{"compound": "zinc telluride (ZnTe)", "space_group": "No. 136", "method": "r²SCAN+rVV10", "magnetization M [Bohr magnetons per atom]": 0.00}
{"compound": "WMoO4", "space_group": "No. 2", "method": "r2SCAN meta-GGA", "magnetization M [Bohr magnetons per atom]": 0.00}
{"compound": "Sr3Ni2Ga3", "space_group": "C2/m", "method": "r2SCAN meta-GGA", "magnetization M [Bohr magnetons per atom]": 0.00}
{"compound": "Mn13Fe2", "space_group": "P-1", "method": "r2SCAN meta-GGA", "magnetization M [Bohr magnetons per atom]": 0.00}
{"compound": "NpAmO5", "space_group": "No. 15", "method": "r2SCAN meta-GGA", "magnetization M [Bohr magnetons per atom]": 0.57}
{"compound": "LaPa2O6", "space_group": "No. 164", "method": "HSE06 hybrid DFT", "remark": "the magnetic order is undecided", "magnetization M [Bohr magnetons per atom]": 0.11}
{"compound": "C49 HfSi2", "space_group": "Cmcm", "method": "r²SCAN+rVV10", "magnetization M [Bohr magnetons per atom]": 0.00}
{"compound": "CuAl2Se4", "space_group": "No. 82", "method": "DFT-LDA", "magnetization M [Bohr magnetons per atom]": 0.00}
{"compound": "Ta3Ga2N", "space_group": "No. 213", "method": "r2SCAN meta-GGA", "magnetization M [Bohr magnetons per atom]": 0.00}
{"compound": "LaAc4Pt4", "space_group": "No. 12", "method": "r2SCAN meta-GGA", "magnetization M [Bohr magnetons per atom]": 0.00}
{"compound": "Mn5TeCl9", "space_group": "P21212", "method": "r²SCAN+rVV10", "magnetization M [Bohr magnetons per atom]": 0.00}
{"compound": "CaMn4P2", "space_group": "No. 65", "method": "r2SCAN meta-GGA", "magnetization M [Bohr magnetons per atom]": 0.00}
{"compound": "FeCo4Ga", "space_group": "C2/m", "method": "r2SCAN meta-GGA", "magnetization M [Bohr magnetons per atom]": 1.64}
{"compound": "Cu2In2Te3S", "space_group": "No. 5", "method": "r²SCAN+rVV10", "magnetization M [Bohr magnetons per atom]": 0.00}
{"compound": "In2GeS2", "space_group": "P-3m1", "method": "optB86b-vdW", "magnetization M [Bohr magnetons per atom]": 0.00}
{"compound": "FeRu2Rh", "space_group": "No. 119", "method": "r2SCAN meta-GGA", "remark": "not the ground state", "magnetization M [Bohr magnetons per atom]": 0.65}
{"compound": "La4ThSb5", "space_group": "I4/m", "method": "r2SCAN meta-GGA", "magnetization M [Bohr magnetons per atom]": 0.00}
{"compound": "Sr3TiFe2O9", "space_group": "No. 123", "system": "+0.8% uniaxial strain along [110]", "method": "DFT (PBEsol)", "magnetization M [Bohr magnetons per atom]": 0.44}
{"compound": "cubic germanium(II) telluride", "method": "r²SCAN+D4", "magnetization M [Bohr magnetons per atom]": 0.00}
{"compound": "MoCo2Pt", "space_group": "I-4m2", "method": "r2SCAN meta-GGA", "magnetization M [Bohr magnetons per atom]": 0.69}
{"compound": "YSc3Te6", "space_group": "No. 6", "method": "r²SCAN+rVV10", "magnetization M [Bohr magnetons per atom]": 0.00}
{"compound": "Sr3EuRhO6", "space_group": "No. 167", "method": "r2SCAN meta-GGA", "magnetization M [Bohr magnetons per atom]": 0.00}
{"compound": "PuRh2Si2", "space_group": "I4/mmm", "system": "+2% biaxial strain in the (100) plane", "method": "rVV10", "remark": "not the ground state", "magnetization M [Bohr magnetons per atom]": 1.07}
{"compound": "CsK2UF6", "space_group": "No. 146", "method": "r²SCAN+U", "magnetization M [Bohr magnetons per atom]": 0.30}
{"compound": "Rb3CdI5", "space_group": "No. 140", "method": "HSEsol", "magnetization M [Bohr magnetons per atom]": 0.00}
{"compound": "Ca2CuSi", "space_group": "No. 160", "method": "r²SCAN+rVV10", "magnetization M [Bohr magnetons per atom]": 0.06}
{"compound": "tetragonal molybdenum(IV) oxide", "system": "+1.5% biaxial strain in the (110) plane", "method": "AM05", "magnetization M [Bohr magnetons per atom]": 0.65}
{"compound": "MnFe2Pt3", "space_group": "No. 10", "method": "DFT (PBEsol)", "remark": "not the ground state", "magnetization M [Bohr magnetons per atom]": 1.72}
{"compound": "CdLa2MnO6", "space_group": "R3", "system": "R3 order with 43% unlike pairs", "method": "DFT (PBEsol)", "magnetization M [Bohr magnetons per atom]": 0.30}
{"compound": "LaCuSb2O5", "space_group": "No. 7", "method": "r²SCAN+rVV10", "magnetization M [Bohr magnetons per atom]": 0.00}
{"compound": "Ti9V2Co2NiC11", "space_group": "No. 123", "method": "r2SCAN meta-GGA", "remark": "the magnetic order is undecided", "magnetization M [Bohr magnetons per atom]": 0.17}
{"compound": "Cu2SnSiO6", "space_group": "No. 25", "system": "+1.5% shear strain between [100] and [010]", "method": "HSE06 hybrid DFT", "remark": "not the ground state", "magnetization M [Bohr magnetons per atom]": 0.20}